Calculated properties

With PBEsol, we obtain for CaPd2SiAs (I4mm) an elastic tensor component C33 of 178.6 GPa, an elastic tensor component C44 of 44.94 GPa, an intraband plasma frequency ωp (isotropic average) of 4.482 eV, a basal-plane Drude plasma energy ħω_p of 3.852 eV, a Drude plasma frequency for light polarized along c of 5.532 eV and a (ρλ)_avg over directions of 13.92 10⁻¹⁶ Ω m².